Rh4Co [C2/m] was studied in SevenNet-l3i5 (machine-learned potential), where its unit cell volume (Z = 2) equals 135.8 Å³.